Simulation summary

## AlIr2SbTa2 (space group I-42d, No. 122)
r²SCAN results
mean atomic volume: 19.0 Å3/atom

## AlIn2O6Sc (space group C2/m, No. 12)
MACE-MPA-0 (machine-learned potential) results
lowest ω_opt(Γ) (< 0 if imaginary): 55.82 cm⁻¹

## AlAs2Ni7 (space group I4/mmm, No. 139)
r²SCAN results
Ni 3d orbital occupancy per atom: 8.9
nickel 3d band centre (filled states only, Fermi level at zero): -2.09 eV
Al 3p orbital occupancy per atom: 2.5
aluminum 3p band centre (filled states only, Fermi level at zero): -4.13 eV
As 4s orbital occupancy per atom: 1.6
arsenic 4s band centre (filled states only, Fermi level at zero): -12.74 eV

## Ba2MnTeO6 (space group Fm-3m), -1.5% biaxial strain in the (001) plane
HSE results
remark: not the ground state
lowest ω_opt(Γ) (< 0 if imaginary): 83.45 cm⁻¹

## Ho2Pt5Si2 (space group P4/mmm, No. 123)
r²SCAN results
crystallographic density D_x: 14.83 g/cm3
energy above the convex hull of competing phases: 18 meV atom⁻¹
Fermi-level density of states: 0.40 per eV per atom

## As3Rh4Sr2Ti (space group P-4m2, No. 115)
r²SCAN results
reflectivity at 450 nm: 46 %
reflectivity at 550 nm: 48 %
reflectivity at 633 nm: 48 %
reflectivity at 650 nm: 49 %

## Li2O8W2Zn (space group P-1, No. 2), T = 600 K
r²SCAN results
phonon frequency below which 50% of the heat is carried: 64 cm⁻¹
phonon frequency below which 90% of the heat is carried: 583 cm⁻¹

## Na3SbTe3 (space group P2_13, No. 198), V_Sb× defect
r²SCAN+rVV10 results
vacancy-induced Δμ_tot: 1 Bohr magnetons